Computed values

r2SCAN+D4 gives HgCdO2 (C2/m) a smallest energy separation to the next band among states near the valence band maximum of 0.25 eV, a hole effective mass in the lightest direction of 0.79 m0, a m_h* along the heaviest direction of 10.17 m0 and an energy separation to the next band at the valence band maximum of 1.78 eV. r2SCAN+D4 predicts that BiBrI₂ (No. 62) has a smallest energy separation to the next band among states near the valence band maximum of 0.00 eV, a hole effective mass in the lightest direction of 0.64 m0, a m_h* along the heaviest direction of 32.42 m0, an energy separation to the next band at the valence band maximum of 0.06 eV and a limited electron density-of-states effective mass of 1.19 m0.